Computed values

| crystal | space group | case | method | remark | result |
|---|---|---|---|---|---|
| ZrRuCoGa | F$\bar{4}$3m, no. 216 | - | PET-OMat-S (machine-learned potential) | - | wavenumber of the lowest-lying optical phonon at the Brillouin zone centre (negative if imaginary) 181.2 cm^-1 |
| CaMgRh2N2 | Fmmm | - | TPSS | doubtful: it includes the strain energy of another functional's geometry | mixing energy relative to CaRhN and MgRhN in the P42/mmc structure 10.23 meV per atom |
| NaLaMgTeO6 | P21/m | electrons | HSE06+SOC | - | 600 K Seebeck coefficient when doped to 1e+18 carriers per cubic centimeter -493 μV K⁻¹; 600 K Seebeck coefficient when doped to 1e+19 carriers per cubic centimeter -298 μV K⁻¹; 600 K Seebeck coefficient when doped to 1e+20 carriers per cubic centimeter -124 μV K⁻¹ |
| AgPO$_{4}$ | C2/c, no. 15 | - | r²SCAN | - | r2SCAN band gap without spin-orbit coupling 1.24 eV |
| NiPd(BO$_{3}$)$_{2}$ | R$\bar{3}$, no. 148 | - | r2SCAN+U and HSE06 | - | centre of the most intense infrared absorption band 1229 cm^-1; IR intensity of the most intense mode 6735 km/mol; total infrared intensity 8894 km/mol; max. polar LO freq. 1356 cm^-1 |
| Sr$_{2}$LaAu$_{2}$ | P4/mbm, no. 127 | - | r²SCAN | - | interband ε$_{2}$ averaged over 800–2500 nm 37 |
| K$_{3}$Rh(C$_{2}$O$_{4}$)$_{2}$Cl$_{2}$·4H$_{2}$O | C2/m, no. 12 | electrons in the conduction band | r2SCAN+SOC | The electrons are so heavy that they may hop rather than move in bands, which the calculation assumes | highest power factor normalised by the relaxation time at 300 K 5.8 ×10¹⁰ W/(m K² s); highest power factor normalised by the relaxation time at 600 K 5.2 ×10¹⁰ W/(m K² s); highest power factor normalised by the relaxation time at 900 K 4.0 ×10¹⁰ W/(m K² s) |
| PtAlO$_{2}$ | R$\bar{3}$m, no. 166 | - | r²SCAN | - | elastic shear modulus 123 GPa; Young's modulus E 314 GPa |
| C21H18O7 | P1 | - | r2SCAN+rVV10 | - | compression modulus 12 GPa |
| tetragonal tin (100)/cubic nickel monoaluminide (110) interface | - | - | r2SCAN+rVV10 | - | ideal work of separation (W$_{sep}$) 1.57 J/m2; shortest interatomic distance across the interface 2.55 angstrom; Φ(Sn) − Φ(NiAl) -0.683 eV |
| AcBeThN3 | P21/m | - | r2SCAN shifted to the HSE06 gap | - | refractive index extrapolated to infinite wavelength 2.58; high-frequency dielectric constant ε$_{∞}$ 6.64; refractive index at a wavelength of 589 nm 2.81; birefringence Δn at long wavelengths 0.096; birefringence value (Δn) at λ = 589 nm 0.149; direct-transition absorption onset at α = 1 × 10⁴ cm⁻¹ 2.17 eV |
| Ti$_{8}$C$_{3}$N$_{4}$ (010) | C2/m, no. 12 | - | r²SCAN | - | γ$_{surf}$ 1.71 J/m2 |